Simulation summary

Task: estimate the HSE06+SOC result for InAs0.9375Sb0.0625/GaAs0.0625Sb0.9375 on GaSb(110).
Answer: electron barrier from the first layer into the second 0.781 eV, hole barrier from the first layer into the second -0.509 eV, calculated first layer's gap 0.209 eV and calculated second layer's gap 0.481 eV

Task: estimate the DFT-r2SCAN result for LiSr6Y2O9 (space group P-31m).
Answer: shear modulus 61 GPa and Young's modulus 152 GPa

Q: What does PET-MAD-S 1.6 (machine-learned potential) give for CsAuClF2 (space group C2/m, monoclinic) (remark: without LO-TO splitting)?
A: The highest zone-center phonon is 583 cm-1.

Task: estimate the DFT-r2SCAN result for intermetallic V11W2 (space group R-3m, rhombohedral).
Answer: site moments (W) -0.06 μB

Q: What does r²SCAN+rVV10 give for La4N2Te3 (space group C2/c, monoclinic)?
A: The energy above hull is 29 meV/atom, the cohesive energy is 5.68 eV/atom, the density is 6.21 g/cm³ and the formation energy with spin-orbit coupling is -1.894 eV/atom.

Q: What does DFT-PBEsol give for the gallium indium arsenide GaIn3As4 (space group P-3m1, trigonal) (+1.5% shear strain between [1-100] and [0001]) (remark: without LO-TO splitting)?
A: The highest zone-center phonon is 148 cm-1.

Q: What does r²SCAN+U+rVV10 give for the thallium silver iron chloride TlAgFeCl5 (space group C2/c, monoclinic)?
A: The field gradient Vzz (Tl) is -9.79 ×10²¹ V/m², the field gradient's asymmetry (Tl) is 0.71, the field gradient Vzz (Ag) is -13.9 ×10²¹ V/m², the field gradient's asymmetry (Ag) is 0.06, the field gradient Vzz (Fe) is -1.29 ×10²¹ V/m² and the field gradient's asymmetry (Fe) is 0.19.

Q: What does DFT-HSE06 give for a K substitutional on Ba in barium calcium gallium oxide BaCaGa4O8 (space group Imm2, orthorhombic) (remark: further charges may be stable)?
A: The transition level above valence band (0/-1) is 0.90 eV and the transition level below conduction band (0/-1) is 4.03 eV.

Q: What does DFT-r2SCAN give for the titanium nickel antimonide Ti2NiSb (space group P21/m, monoclinic) (remark: metallic, and in good metals electrons carry most of the heat)?
A: The bulk over shear modulus is 2.34, the longitudinal sound speed is 5.48 km/s, the transverse sound speed is 2.86 km/s, the mean sound speed is 3.20 km/s, the Debye temperature is 370 K and the minimum lattice thermal conductivity is 0.94 W/(m K).

Q: What does DFT-PBEsol give for AuTlI4 (space group C2/m)?
A: The median energy of the optical transitions is 1.701 eV.

Task: estimate the DFT-r2SCAN result for the cesium lithium iridium oxide Cs3LiIrO4 (space group C2/c, monoclinic).
Answer: sizes of spin moments (with spin-orbit coupling, Ir) 1.13 μB and sizes of spin moments (with spin-orbit coupling, O) 0.26 μB

Q: What does r²SCAN with HSE06 band edges give for a Bi vacancy defect in bismuth copper tungsten oxide BiCuW2O8 (space group P-1, triclinic) (remark: further charges may be stable)?
A: The emission width at 300 K (electron capture at charge -2) is 0.43 eV.

Q: What does DFT-r2SCAN give for Al17O21N3 (space group P1, triclinic)?
A: The energy above hull is 52 meV/atom, the cohesive energy is 6.31 eV/atom and the density is 3.70 g/cm³.

Task: estimate the DFT-PBEsol result for delta′-Ti2N (space group I41/amd, tetragonal) (+2% biaxial strain in the (001) plane, other dimensions held).
Answer: density of states within about 0.2 eV of the Fermi level 0.446 states/eV per atom, energy relative to the unstrained cell 15.59 meV/atom and mean in-plane stress, positive in tension 9.581 GPa

Q: What does DFT-r2SCAN give for the zirconium manganese silicide Zr2MnSi2 (space group P4/mbm, tetragonal)?
A: The permittivity at 633 nm (ε1) is 3.9 and the permittivity at 633 nm (ε2) is 18.

Q: What does DFT-r2SCAN give for intermetallic V2MoFe (space group Fm-3m, cubic)?
A: The bulk modulus is 165 GPa.